When CaMg6ZnO8 [P4/mmm] is calculated with r2SCAN shifted to the HSE06 gap, the direct-transition absorption onset at α = 1 × 10⁴ cm⁻¹ is 5.21 eV, the calculated energy difference ΔE (absorption onset minus band gap) is 0.68 eV, the direct-transition absorption onset at α = 10 × 10⁴ cm⁻¹ is 5.93 eV, the direct absorption coefficient at 589 nm is 0.00 per μm and the ideal solar cell efficiency for a 0.5 μm thick absorber with direct absorption only is 0.0 %. We ran PBEsol on Ga4AsSb3 [I-42m] and found that its lowest zone-center optical phonon frequency (negative if imaginary) is 55.63 cm-1. When C14H10N4O3 [P-1] is calculated with r2SCAN+rVV10, the NN C–C separation is 1.38 Å. We ran r²SCAN on YAl [Pbcm] and found that its reflectance (λ = 450 nm) is 49 %, its reflectance (λ = 550 nm) is 52 %, its reflectance (λ = 633 nm) is 55 % and its reflectance (λ = 650 nm) is 56 %.